With DFT (PBE), we obtain for NaAgSc2Te2Se2 (P4/mmm, tetragonal) a unit cell volume (8 atoms) of 194.3 Å³.
With DFT (PBEsol), we obtain for Li2TbGa (Fm-3m, cubic) a unit cell volume (Z = 4) of 278.6 Å³.
Calculations on YRuZn2 (I4/mmm, tetragonal) with PET-OMAD-S (machine-learned potential) yield a unit cell volume (Z = 2) of 130.4 Å³.
Calculations on Fe2Ni3Pt4 (Fmm2, orthorhombic) with EAM (force field) yield a unit-cell volume (36 atoms) of 447.6 Å³.
With r²SCAN+rVV10, we obtain for KLaI4 (P2/m) a cell volume (6 atoms) of 282.9 Å³.
Calculations on MgSbTe (P3m1) with r²SCAN+rVV10 yield a unit cell volume of 2153 Å³, a number of atoms in the cell of 78 and a volume per atom of 27.60 Å³.
With DFT (r2SCAN), we obtain for Hg3Zn3Se4Te2 (P3m1, trigonal) a unit cell volume of 336.0 Å³ and a number of atoms in the cell of 12.
Calculations on Y3Rh8Sb4 (Fm-3m, cubic) with DFT (r2SCAN) yield a cell volume (Z = 8) of 2159 Å³.
Calculations on TlSe-type InGaSe2 (I4/mcm, tetragonal) with r²SCAN+rVV10 yield a cell volume of 404.6 Å³, a number of atoms in the cell of 16 and a volume per atom of 25.29 Å³.
With TM, we obtain for cubic In2Ge2O7 a conventional cell volume of 938.9 Å³ and a number of atoms in the cell of 88.
Calculations on MgTl2SiSe4 (I-42m, tetragonal) with DFT (r2SCAN) yield a cell volume (16 atoms) of 432.0 Å³.
With DFT (PBEsol), we obtain for Ta2NbCN2 (Imm2) a unit cell volume (24 atoms) of 275.4 Å³ and a volume per atom of 11.48 Å³.
With DFT (r2SCAN), we obtain for Y2Co3Al (P4332) a conventional cell volume (24 atoms) of 396.5 Å³.
With r²SCAN-L, we obtain for RePt2 (Cmcm, orthorhombic) a unit-cell volume of 182.6 Å³, a number of formula units Z of 4 and a volume per atom of 15.22 Å³.
Calculations on CuAgBi (P63mc, hexagonal) with hybrid DFT (HSE06) yield a unit cell volume of 128.1 Å³ and a number of atoms in the cell of 6.
With DFT-LDA, we obtain for In4NAs2Bi (I-4, tetragonal) a unit cell volume of 411.5 Å³ and a number of formula units Z of 2.
With DFT (r2SCAN), we obtain for Ba3Au2Al2O5 (I213, cubic) a cell volume (Z = 4) of 944.2 Å³.
Calculations on SrPdZnGe2 (I-4m2, tetragonal) with DFT (PBEsol) yield a unit cell volume (Z = 2) of 194.1 Å³ and a volume per atom of 19.41 Å³.
Calculations on NaTmF4 (P3, trigonal) with DFT (r2SCAN) yield a unit cell volume (Z = 3) of 206.5 Å³ and a volume per atom of 11.47 Å³.
Calculations on Ti2TaNbN4 (P2/m) with PET-MAD-S 1.6 (machine-learned potential) yield a unit-cell volume of 80.71 Å³, a number of formula units Z of 1 and a volume per atom of 10.09 Å³.
With HSE06+D3, we obtain for monoclinic ZnWO4 a volume of the unit cell of 129.5 Å³ and a number of formula units Z of 2.
Calculations on PdPt5Fe2 (I4/mmm, tetragonal) with EAM (force field) (remark: not the ground state) yield a cell volume V of 222.2 Å³ and a number of atoms in the cell of 16.
Calculations on In3SbTe2 (Immm, orthorhombic) with r²SCAN+rVV10 yield a volume of the conventional unit cell (12 atoms) of 346.1 Å³ and a volume per atom of 28.84 Å³.
Calculations on Y3Sc3AsS5 (Cm, monoclinic) with hybrid DFT (HSE06) yield a volume of the conventional unit cell of 473.7 Å³ and a number of formula units Z of 2.
Calculations on MgGa2TeS6 (C2/c, monoclinic) with DFT (r2SCAN) yield a cell volume V (40 atoms) of 870.4 Å³.
Calculations on Ta2NbC3 (P-3m1) with PET-OMAD-S (machine-learned potential) yield a cell volume of 65.84 Å³ and a number of atoms in the cell of 6.
Calculations on Li2MgSnTe4 (Pm, monoclinic) with r²SCAN+rVV10 yield a unit cell volume (8 atoms) of 240.8 Å³ and a volume per atom of 30.10 Å³.
With DFT (r2SCAN), we obtain for Al3NbO6 (Cmcm, orthorhombic) a cell volume V of 1195 Å³ and a number of atoms in the cell of 120.
Calculations on Li2Pt (P6/mmm, hexagonal) with DFT (PBEsol) yield a volume of the conventional unit cell of 39.35 Å³ and a number of atoms in the cell of 3.
With DFT (r2SCAN), we obtain for CsPbBr3 (I4/mcm, tetragonal) a cell volume V (Z = 4) of 814.8 Å³.
With DFT (PBEsol), we obtain for Y4CSb2 (Fmmm, orthorhombic) a unit cell volume of 694.9 Å³, a number of formula units Z of 4 and a volume per atom of 24.82 Å³.
With DFT (PBE), we obtain for NiPt (Pnma, orthorhombic) a volume of the unit cell of 107.9 Å³ and a number of atoms in the cell of 8.